Computed values

r2SCAN predicts that Y8Ge5Sb (space group I-4) has a total spin magnetic moment with spin-orbit coupling of 0.75 μB per formula unit. r2SCAN predicts that Hf3Cu2Au (space group P4mm) has a total spin magnetic moment with spin-orbit coupling of 0.36 μB per formula unit. r2SCAN+U predicts that Mn3In2Sb3O14 (space group C2/m) has a total spin magnetic moment with spin-orbit coupling of 4.00 μB per formula unit. r2SCAN+U gives PaV3O6 (space group R3) a total spin magnetic moment with spin-orbit coupling of 2.00 μB per formula unit. r2SCAN predicts that Ba7Au4Zn (space group Cm) has a total spin magnetic moment with spin-orbit coupling of 0.28 μB per formula unit. r2SCAN gives Ca6Pt2In (space group Immm) a total spin magnetic moment with spin-orbit coupling of 0.71 μB per formula unit. r2SCAN+U gives Tl2PbV3F12 (space group C2/m) a total spin magnetic moment with spin-orbit coupling of 2.99 μB per formula unit. r2SCAN+U gives LaNp2O6 (space group P-1) a total spin magnetic moment with spin-orbit coupling of 4.78 μB per formula unit.